First-principles data

According to PBEsol+DMFT, BaP<sub>2</sub>Ti (space group P4/nmm, no. 129) has a γ<sub>el</sub> of 0.660 mJ/(mol K²).
According to r²SCAN, harmonic, B<sub>2</sub>LaPt<sub>6</sub> (space group P6/mmm, no. 191) has an upper edge divided by lower edge of the lowest-frequency gap in the r2SCAN phonon spectrum (set to 1 without a gap) of 2.27, a phonon zero-point energy computed with the r2SCAN functional of 39.5 meV atom⁻¹ and a phonon entropy at 298 K calculated with r2SCAN of 303.3 J/(mol K).
According to r²SCAN+rVV10, SrCoGa (space group P4/nmm) has a hull distance of 150 meV atom⁻¹, an E<sub>coh</sub> per atom of 3.51 eV/atom, a DOS at the Fermi level of 0.72 per eV per atom, a band-structure Sommerfeld coefficient γ<sub>band</sub> of 5.07 mJ/(mol K²) and a density of 5.31 g/cc.
At the r2SCAN level, CsCu<sub>2</sub>GdP<sub>2</sub> (space group P-3m1, no. 164) shows a hull distance of 0.0 meV atom⁻¹, an E<sub>coh</sub> per atom of 4.03 eV/atom, a DOS at the Fermi level of 0.11 per eV per atom, a band-structure Sommerfeld coefficient γ<sub>band</sub> of 1.62 mJ/(mol K²) and a density of 5.99 g/cc.
At the PBEsol+DMFT level, cubic BaMoO<sub>3</sub> (+2.4% biaxial strain in the (001) plane) shows a γ<sub>el</sub> of 9.775 mJ/(mol K²).
At the PBEsol+DMFT level, Fe2SiSe (space group Cmcm) shows a γ<sub>el</sub> of 44.92 mJ/(mol K²).
At the r2SCAN level, InSi<sub>2</sub>Sr<sub>6</sub> (space group Immm, no. 71) shows a hull distance of 54 meV atom⁻¹, an E<sub>coh</sub> per atom of 2.90 eV/atom, a DOS at the Fermi level of 0.65 per eV per atom, a band-structure Sommerfeld coefficient γ<sub>band</sub> of 13.68 mJ/(mol K²) and a density of 3.52 g/cc.
According to r2SCAN, Ni3Sn2 with Au on 6 of 12 Ni sites and Zn on 3 of 8 Sn sites (remark: it fails the test of stability) has a volume change on formation from the elements of -4.59 %, a heat of formation of -0.173 eV/atom and a decomposition energy (compound minus competing phases) of 0.054 eV/atom.
According to PBEsol+DMFT, a (100) film of Co3Ga (about 7 Å thick, with Al for the outermost Ga) has a γ<sub>el</sub> of 66.36 mJ/(mol K²).
At the r2SCAN level, Au<sub>2</sub>Mg<sub>2</sub>Pd<sub>5</sub> (space group C2/m, no. 12) shows a hull distance of 41 meV atom⁻¹, an E<sub>coh</sub> per atom of 3.86 eV/atom, a DOS at the Fermi level of 0.40 per eV per atom, a band-structure Sommerfeld coefficient γ<sub>band</sub> of 8.46 mJ/(mol K²), a density of 11.39 g/cc and a ΔH<sub>f</sub> (incl. SOC) of -0.448 eV/atom.
At the r²SCAN+rVV10 level, amorphous Hf<sub>25</sub>Si<sub>8.3</sub>O<sub>66.7</sub> (remark: a learned potential made the glass) shows a vibrational entropy at 300 K of 2.25 k_B per atom and a ZPE of 76.7 meV atom⁻¹.
At the r2SCAN level, Ga<sub>2</sub>InMg<sub>6</sub> (space group Immm, no. 71) shows a hull distance of 40 meV atom⁻¹, an E<sub>coh</sub> per atom of 2.15 eV/atom, a DOS at the Fermi level of 0.35 per eV per atom, a band-structure Sommerfeld coefficient γ<sub>band</sub> of 7.56 mJ/(mol K²) and a density of 3.45 g/cc.
At the r²SCAN+U level, BaCr<sub>2</sub>O<sub>14</sub>P<sub>4</sub> (space group P-1, no. 2) shows a lattice vibrational entropy at 50 K of 21 J/(mol K), a lattice vibrational entropy at 100 K of 76 J/(mol K), a lattice vibrational entropy at 200 K of 204 J/(mol K), a lattice vibrational entropy at 298 K of 319 J/(mol K), a lattice vibrational entropy at 600 K of 594 J/(mol K) and a lattice vibrational entropy at 1000 K of 836 J/(mol K).
At the PBEsol+DMFT level, BaCaNbO<sub>6</sub>Ta (space group F-43m, no. 216) shows a γ<sub>el</sub> of 8.31 mJ/(mol K²).
At the r²SCAN+U level, Li<sub>2</sub>NiO<sub>8</sub>P<sub>2</sub> (space group Cm, no. 8) shows a hull distance of 167 meV atom⁻¹, a DOS at the Fermi level of 0.25 per eV per atom, a band-structure Sommerfeld coefficient γ<sub>band</sub> of 7.7 mJ/(mol K²) and a density of 3.20 g/cc.
According to r2SCAN, AuGd<sub>2</sub>LaMg<sub>3</sub>Pd<sub>2</sub> (space group Amm2, no. 38) has a hull distance of 5 meV atom⁻¹, an E<sub>coh</sub> per atom of 3.85 eV/atom, a DOS at the Fermi level of 0.69 per eV per atom, a band-structure Sommerfeld coefficient γ<sub>band</sub> of 14.67 mJ/(mol K²), a density of 7.51 g/cc and a ΔH<sub>f</sub> (incl. SOC) of -0.670 eV/atom.
According to PBEsol+DMFT, NbTa2C2 (space group R-3m) has a γ<sub>el</sub> of 3.600 mJ/(mol K²).
According to r2SCAN, CaGeInPt<sub>2</sub> (space group P4/nmm, no. 129) has a hull distance of 0.0 meV atom⁻¹, an E<sub>coh</sub> per atom of 4.79 eV/atom, a DOS at the Fermi level of 0.49 per eV per atom, a band-structure Sommerfeld coefficient γ<sub>band</sub> of 5.75 mJ/(mol K²), a density of 10.17 g/cc and a ΔH<sub>f</sub> (incl. SOC) of -0.822 eV/atom.
At the r2SCAN level, Pt<sub>2</sub>Y<sub>3</sub> (space group R-3, no. 148) shows a hull distance of 11 meV atom⁻¹, an E<sub>coh</sub> per atom of 5.87 eV/atom, a DOS at the Fermi level of 1.13 per eV per atom, a band-structure Sommerfeld coefficient γ<sub>band</sub> of 13.30 mJ/(mol K²), a density of 8.96 g/cc and a ΔH<sub>f</sub> (incl. SOC) of -1.119 eV/atom.
At the r2SCAN level, CRu<sub>3</sub>Zr (space group Pm-3m, no. 221) shows a hull distance of 30 meV atom⁻¹, an E<sub>coh</sub> per atom of 6.81 eV/atom, a DOS at the Fermi level of 0.27 per eV per atom, a band-structure Sommerfeld coefficient γ<sub>band</sub> of 3.25 mJ/(mol K²) and a density of 9.99 g/cc.
At the PBEsol+DMFT level, W2Ir3Co3 (space group P-6m2) (+1.5% biaxial strain in the (11-20) plane) shows a γ<sub>el</sub> of 26.968 mJ/(mol K²).
At the PBEsol+DMFT level, Co<sub>2</sub>Cu<sub>3</sub>Ni<sub>6</sub>Ru<sub>4</sub> (space group C2/m, no. 12) (-1.5% uniaxial strain along [010]) shows a γ<sub>el</sub> of 79.21 mJ/(mol K²).
At the r2SCAN level, Ag<sub>9</sub>Mg<sub>2</sub>Sr (space group R-3m, no. 166) shows a hull distance of 52 meV atom⁻¹, an E<sub>coh</sub> per atom of 2.70 eV/atom, a DOS at the Fermi level of 0.25 per eV per atom, a band-structure Sommerfeld coefficient γ<sub>band</sub> of 7.1 mJ/(mol K²) and a density of 7.52 g/cc.
At the PBEsol+DMFT level, S<sub>4</sub>Se<sub>6</sub>V<sub>5</sub> (space group P3m1, no. 156) (-3.6% uniaxial strain along [1-100]) shows a γ<sub>el</sub> of 42.63 mJ/(mol K²).